Calculated properties

| compound | symmetry | theory | result |
|---|---|---|---|
| Pb3WO6 | #12 | HSE06 | unit cell volume 312.5 Å³; number of formula units Z 2 |
| Zn2HgS3 | P1 | PET-OMat-S (machine-learned potential) | volume of the conventional unit cell 243.5 Å³; number of atoms in the cell 12 |
| Cd2MgSSe2 | #164 | PBEsol | conventional cell volume (Z = 1) 124.9 Å³ |
| Mg2Y2LuIn | P-3m1 | r2SCAN | cell volume 157.9 Å³; number of formula units Z 1 |